Computed values

Within r²SCAN+D4, tetragonal La5Au2Bi3Sb2 [I4/mmm, tetragonal] is found to have a magnetic moment of 0.00 μB per formula unit.

monoclinic Si2O3S [C2/m, monoclinic] was studied in r²SCAN+rVV10, where its net magnetic moment equals 0.00 μB per formula unit.

monoclinic FeIn2Se3S [P2_1/c, monoclinic] was studied in r²SCAN+rVV10, where its magnetic moment equals 0.00 μB/formula unit.

Within r2SCAN, Pr2C2Te [C2/c] (remark: 4f moments left out) is found to have a net moment of 0.00 μB per formula unit.

Within PBEsol+SOC, hexagonal Nd3Pt2In3 [P-62m, hexagonal] (remark: another spin order may be lower) is found to have a net moment of 10.02 μB per formula unit.

monoclinic Ag2SiS3 [P2_1/c, monoclinic] was studied in r2SCAN, where its magnetic moment per formula unit equals 0.00 μB.

Within PBEsol, hexagonal Ti2W2Al2C5 [P-6m2, hexagonal] is found to have a magnetic moment per formula unit of 0.00 μB.

Within r2SCAN, monoclinic NaSiBO4 [P2_1/c, monoclinic] is found to have a net magnetic moment of 0.00 μB/formula unit.

Within r²SCAN+rVV10, rhombohedral Cs4EuBr6 [R-3c, rhombohedral] is found to have a total magnetic moment of 7.00 μB/formula unit.

Within r2SCAN, cubic VCr2Fe [F-43m, cubic] is found to have a magnetic moment per formula unit of 0.89 μB.

Within r2SCAN, triclinic FeAl2Se3S [P1, triclinic] is found to have a magnetic moment per formula unit of 0.00 μB.

MoFeB [Fmmm] was studied in PBEsol, where its net moment equals 0.00 μB/formula unit.

triclinic FeRh2S4 [P-1, triclinic] was studied in PBEsol, where its magnetic moment per formula unit equals 0.00 μB.

monoclinic CuPdNi2 [P2/m, monoclinic] was studied in BLYP+SOC (remark: another spin order may be lower), where its magnetic moment equals 1.27 μB/formula unit.

Ir2Sn3Bi3 [R-3] was studied in r2SCAN, where its net moment equals 0.00 μB/formula unit.

cubic LaOsP [P2_13, cubic] was studied in PBE, where its magnetic moment equals 0.00 μB per formula unit.

Within r²SCAN+rVV10, KNH2 [P21/m] is found to have a magnetic moment of 0.00 μB/formula unit.

Within r2SCAN, monoclinic Ce2PuHf3N6 [C2/m, monoclinic] is found to have a total spin moment of 0.00 μB/formula unit.

TaO2(OCN) [Pc] was studied in rev-vdW-DF2, where its net magnetic moment equals 0.00 μB per formula unit.

Within r2SCAN, tetragonal CsRh6Al4Bi2 [P4/mmm, tetragonal] is found to have a magnetic moment per formula unit of 0.00 μB.

Within v2-sregTM, DyVO4 [I41/amd] (remark: other calculations of this phase find no net moment) is found to have a net magnetic moment of 5.00 μB/formula unit.

rhombohedral Ni2FeOsO6 [R3, rhombohedral] was studied in r²SCAN+U, where its net moment equals 2.0 μB/formula unit.

K3LaCe2S6 [C2/m] was studied in r²SCAN+rVV10, where its total spin moment equals 2.00 μB per formula unit.

AuTe2I [Pmma] was studied in PBE, where its net moment equals 0.00 μB/formula unit.

rhombohedral Ra3Y(BO3)3 [R-3, rhombohedral] was studied in r2SCAN, where its magnetic moment equals 0.00 μB/formula unit.

Within r²SCAN+rVV10, SrPtH4 [P4/mmm] is found to have a magnetic moment per formula unit of 0.00 μB.

Within r2SCAN, MoSi2-type FeAl2 [I4/mmm, tetragonal] is found to have a total spin moment of 0.00 μB per formula unit.

orthorhombic Ta3TiV2Cu2 [Pmm2, orthorhombic] was studied in BEEF-vdW (remark: another spin order may be lower), where its magnetic moment per formula unit equals 1.01 μB.

Cu24Al7Sb [Imm2] was studied in r2SCAN, where its net magnetic moment equals 0.00 μB/formula unit.

rhombohedral RhPS [R3, rhombohedral] was studied in r²SCAN+rVV10, where its magnetic moment equals 0.00 μB/formula unit.

Within r²SCAN+rVV10, L12-ordered CoPt3 (remark: doubtful: the run may have ended in a false, metastable or unconverged electronic or spin state) is found to have a net moment of 3.27 μB per formula unit.

Within r²SCAN+U, triclinic V3O4 [P-1, triclinic] is found to have a net magnetic moment of 0.00 μB per formula unit.